First-principles data

HfH2 (112) deposited on SrPo (100) was studied in r²SCAN+rVV10 with HSE06 band edges (remark: this method failed a lab check: a barrier's change between two metals on one substrate), where its electron barrier equals 0.21 eV and its hole barrier equals 1.28 eV.
the Ag (111)/β-silicon nitride-type Si3N4 (0001) interface was studied in r²SCAN+rVV10 with HSE06 band edges, where its electron barrier equals 4.00 eV.
Within r²SCAN+rVV10 with HSE06 band edges, cubic TaN (100) deposited on LiTaO3 (11-20) (remark: this method failed a lab check: a barrier's change between two metals on one substrate) is found to have an electron barrier of 0.66 eV and a hole barrier of 4.58 eV.
ZrSi2 (010) deposited on InSe (0001) (P6_3/mmc) was studied in r²SCAN+rVV10 with HSE06 band edges (remark: this method failed a lab check: a barrier's change between two metals on one substrate), where its electron barrier equals 0.38 eV and its hole barrier equals 0.74 eV.
Within r²SCAN+rVV10 with HSE06 band edges, Pm-3m ZrRh3(100) on Imma Zn2SnO4(001) [spinel (100)] (remark: this method failed a lab check: a barrier's change between two metals on one substrate) is found to have an electron barrier of -0.07 eV and a hole barrier of 2.88 eV.
Within r²SCAN with hybrid band edges, the a-Hf2Sc2O7/single-layer WS2 interface (remark: a learned potential made the glass; this method failed its lab check) is found to have an electron barrier of 2.229 eV and a hole barrier of 1.76 eV.
Pd5B2 (100) deposited on SnO2 (100), lattice match 2 was studied in r²SCAN+rVV10 with HSE06 band edges (remark: this method failed a lab check: a barrier's change between two metals on one substrate), where its electron barrier equals -0.244 eV and its hole barrier equals 3.10 eV.
NbP (001) deposited on AlAs (110) was studied in r²SCAN+rVV10 with HSE06 band edges (remark: this method failed a lab check: a barrier's change between two metals on one substrate), where its electron barrier equals 1.04 eV and its hole barrier equals 0.943 eV.
Ni2P on Si(001) was studied in r²SCAN with HSE06 band edges (remark: this method failed its lab check), where its electron barrier equals 0.58 eV and its hole barrier equals 0.54 eV.
the Si (001)–TaGe2 interface was studied in r²SCAN with HSE06 band edges, where its electron barrier equals 0.374 eV and its hole barrier equals 0.745 eV.
Within r²SCAN+rVV10 with HSE06 band edges, Cu (111) deposited on cubic CuI (111)B, lattice match 3 (remark: this method failed a lab check: a barrier's change between two metals on one substrate) is found to have an electron barrier of 2.02 eV and a hole barrier of 0.540 eV.
PtTe2 (0001) deposited on rhombohedral MoS2 (0001) was studied in r²SCAN+rVV10 with HSE06 band edges (remark: this method failed a lab check: a barrier's change between two metals on one substrate), where its electron barrier equals 0.42 eV and its hole barrier equals 0.99 eV.
Within r²SCAN+rVV10 with HSE06 band edges, Pt5Se4 (001) deposited on Sb2Se3 (100) (remark: this method failed a lab check: a barrier's change between two metals on one substrate) is found to have an electron barrier of 0.81 eV and a hole barrier of 0.53 eV.
Pt2Si on 6H-SiC(0001) was studied in r²SCAN with HSE06 band edges (remark: this method failed its lab check), where its electron barrier equals 1.52 eV and its hole barrier equals 1.39 eV. In experiments on Pt2Si on SiC (α), the Schottky barrier for electrons is 1.26 eV (n-type, polycrystalline silicide contact).
Within r²SCAN+rVV10 with HSE06 band edges, DyH2 (111) deposited on cubic GaN (110) (remark: this method failed a lab check: a barrier's change between two metals on one substrate; 4f levels left out) is found to have an electron barrier of 0.685 eV and a hole barrier of 2.32 eV.
Within r²SCAN+rVV10 with HSE06 band edges, the AgMg (110)/tetragonal zirconia-type HfO2 (101) interface is found to have an electron barrier of 1.85 eV.